NbZr<sub>3</sub>Sc (P-1, #2) by r2SCAN => unit-cell volume 223.5 Å³, number of atoms in the cell 10, volume per atom 22.35 Å³
Ca2VO4 (Pbam) by r²SCAN+D3(BJ)-ATM => unit cell volume (Z = 2) 164.8 Å³, volume per atom 11.77 Å³
PtFeV<sub>6</sub> (Pm-3, #200) by r2SCAN => unit-cell volume (Z = 1) 105.3 Å³
TiSnSe4 (Imma) by MACE-MPA-0 (machine-learned potential) => unit-cell volume (24 atoms) 624.6 Å³
Fe<sub>15</sub>WP<sub>64</sub> (P1, #1) by r²SCANh => unit cell volume 1133 Å³, number of formula units Z 1
AgAuNi10 (C2/m) by PBEsol => unit cell volume (Z = 2) 275.2 Å³
PtZrS<sub>3</sub>Te (P3m1, #156) by rVV10 => unit cell volume (Z = 1) 140.6 Å³
GaCo<sub>4</sub>Y<sub>4</sub> (C2/m, #12) by r2SCAN => unit cell volume 353.5 Å³, number of atoms in the cell 18, volume per atom 19.64 Å³
Al<sub>3</sub>Pd<sub>2</sub>Ca<sub>3</sub> (Pnma, #62) by r2SCAN => volume of the conventional unit cell 725.1 Å³, number of formula units Z 4, volume per atom 22.66 Å³
monoclinic barium bismuth oxide (C2/m, #12) by MACE-MPA-0 (machine-learned potential) => volume of the conventional unit cell (Z = 4) 343.9 Å³
Ca2FeO3Cl (P4/nmm) by r²SCAN+U+rVV10 => volume of the unit cell 198.5 Å³, number of atoms in the cell 14
ZrZnSb<sub>2</sub> (R3m, #160) by PBE => conventional cell volume (hexagonal axes) 388.2 Å³, number of atoms in the cell 12
PtPdGe (P6<sub>3</sub>mc, #186) by PBEsol => unit cell volume (Z = 2) 93.97 Å³
ordered CdSe<sub>0.75</sub>Te<sub>0.25</sub> (P3m1, #156) by r2SCAN => unit cell volume (8 atoms) 243.2 Å³
WCr<sub>4</sub>C<sub>4</sub>N (R-3m, #166) by PBEsol => unit-cell volume (hexagonal axes) 260.9 Å³, number of formula units Z 3, volume per atom 8.698 Å³
1T-SiTe2 (P-3m1) by optB86b-vdW => volume of the conventional unit cell (Z = 1) 82.86 Å³